Task: estimate the SevenNet-l3i5 (machine-learned potential) result for Ti2Co3Al2 [R3m].
Answer: volume of the conventional unit cell (hexagonal axes, Z = 3) 278.4 Å³ and volume per atom 13.26 Å³

Q: What does r²SCAN+rVV10 give for AsBiHg4K24Te10 [R3m]?
A: The unit cell volume (hexagonal axes, Z = 3) is 4916 Å³.

Q: What does PET-OMat (a learned potential that was trained on PBE), at its own relaxed structure and not DFT's give for hexagonal Laves phase Os2Sc?
A: The unit cell volume is 202.2 Å³ and the number of atoms in the cell is 12.

Q: What does WC give for the strontium calcium gold antimonide SrCaAuSb [I-4m2]?
A: The volume of the unit cell is 219.4 Å³ and the number of formula units Z is 2.

Q: What does r²SCANh give for Al4PAs2Sb [I-4]?
A: The volume of the unit cell (16 atoms) is 377.4 Å³ and the volume per atom is 23.59 Å³.

Q: What does PET-OMat-S (machine-learned potential) give for the barium calcium zinc arsenide BaCaZnAs2 [Cmc2_1]?
A: The volume of the unit cell is 547.2 Å³ and the number of formula units Z is 4.

Q: What does DFT-LDA give for boron antimonide [P6_3/mmc]?
A: The conventional cell volume is 88.62 Å³ and the number of formula units Z is 2.

Q: What does r²SCAN give for the Sr-Pt-In compound Sr2PtIn3 [Cm]?
A: The unit cell volume (Z = 2) is 329.0 Å³ and the volume per atom is 27.42 Å³.

Q: What does r²SCAN+rVV10 give for the tantalum molybdenum nitride TaMo3N2 [C2/m]?
A: The unit-cell volume is 293.3 Å³, the number of formula units Z is 4 and the volume per atom is 12.22 Å³.

Task: estimate the r²SCAN result for CeCo2Si2 [I4/mmm].
Answer: volume of the unit cell (10 atoms) 152.5 Å³ and volume per atom 15.25 Å³

Task: estimate the r²SCAN result for the rubidium silver tantalum selenide Rb2AgTaSe4 [C2].
Answer: conventional cell volume 540.0 Å³ and number of atoms in the cell 16

Task: estimate the optB88-vdW result for the Fe-Pt-Ni compound FePt2Ni [Pmmm].
Answer: volume of the conventional unit cell 54.82 Å³, number of atoms in the cell 4 and volume per atom 13.71 Å³

Q: What does HSE give for Rb2MnCl5Br [I4mm]?
A: The volume of the conventional unit cell (Z = 2) is 527.7 Å³.

Q: What does BEEF-vdW give for the vanadium ruthenium germanide VRu4Ge3 [I4/mmm]?
A: The volume of the unit cell is 223.0 Å³ and the number of formula units Z is 2.

Q: What does PET-OMat-S (machine-learned potential) give for strontium digallide [I4_1/amd]?
A: The conventional cell volume is 310.8 Å³ and the number of atoms in the cell is 12.

Q: What does r²SCAN+rVV10 give for the cesium copper bromide Cs3Cu2Br5 [P2_1/m]?
A: The volume of the conventional unit cell (20 atoms) is 706.2 Å³ and the volume per atom is 35.31 Å³.

Task: estimate the BEEF-vdW result for the Mn-Cu-Pt-Ni compound Mn3CuPtNi7 [Pmmm].
Answer: cell volume V 146.0 Å³, number of atoms in the cell 12 and volume per atom 12.16 Å³

Q: What does MACE-MPA-0 (machine-learned potential) give for the Mn-Ir-Co compound Mn6IrCo [P4/mmm]?
A: The cell volume V (8 atoms) is 93.26 Å³.

Q: What does MACE-MPA-0+D3(BJ) (machine-learned potential) give for the strontium thallium oxide SrTl2O2 [R-3m] (remark: doubtful: it relaxed to a cell whose proportions differ from the given one's by over 8%)?
A: The volume of the unit cell (hexagonal axes, Z = 3) is 332.6 Å³.

Q: What does GFN1-xTB (tight binding) give for BC8 germanium?
A: The unit cell volume (16 atoms) is 361.1 Å³.

Task: estimate the GGA-PBEsol result for the lanthanum iron iridium silicide LaFeIrSi2 [I-4m2].
Answer: unit cell volume 165.7 Å³, number of atoms in the cell 10 and volume per atom 16.57 Å³

Q: What does HSE give for ZrTaIr2 [Pm]?
A: The unit cell volume is 68.42 Å³ and the number of atoms in the cell is 4.

Q: What does r²SCAN give for the holmium rhodium boride HoRh3B2 [P6/mmm]?
A: The cell volume V (6 atoms) is 77.88 Å³.

Q: What does r²SCAN give for NaH [Fm-3m]?
A: The volume of the unit cell is 110.2 Å³ and the number of formula units Z is 4.

Q: What does r²SCAN give for Rb9Tl7V8O28 [P3m1]?
A: The unit cell volume is 980.7 Å³ and the number of atoms in the cell is 52.

Q: What does GGA-PBEsol give for the cesium strontium zinc sulfide Cs2SrZn2S4 [C2/m]?
A: The unit cell volume (18 atoms) is 487.2 Å³ and the volume per atom is 27.07 Å³.

Q: What does GGA-PBEsol give for Ti5Cu4Al [P4/mmm]?
A: The unit cell volume (Z = 1) is 141.6 Å³.

Q: What does r²SCAN give for the strontium indium zirconium nitride SrIn2ZrN4 [R3m]?
A: The unit cell volume (hexagonal axes, Z = 9) is 1086 Å³.

Task: estimate the MACE-MPA-0 (machine-learned potential) result for the Hf-Mn-Fe compound Hf2Mn3Fe [R-3m].
Answer: volume of the conventional unit cell (hexagonal axes, Z = 3) 256.1 Å³

Task: estimate the GGA-PBE result for CCd2Mg6N [P4/mmm].
Answer: volume of the conventional unit cell (10 atoms) 172.8 Å³ and volume per atom 17.28 Å³

Q: What does r²SCAN+rVV10 give for Ag2S5Te2 [Ima2]?
A: The conventional cell volume is 887.0 Å³ and the number of formula units Z is 4.

Q: What does r²SCAN give for the Nb-Co-Ni-Al compound NbCoNiAl [F-43m] (remark: doubtful)?
A: The cell volume (Z = 4) is 211.3 Å³.